- Tl2LaSb4O12Cl (R-3): r2SCAN+rVV10 magnetic moment per formula unit 0.00 μB
- rhombohedral FeCuSb (R3m): r²SCAN magnetic moment per formula unit 0.00 μB
- tetragonal Ba2SiO4 (barium orthosilicate) (I4/mmm): r2SCAN0 magnetic moment per formula unit 0.00 μB
- hexagonal Sr2Tl (P-62m): r²SCAN magnetic moment per formula unit 0.7 μB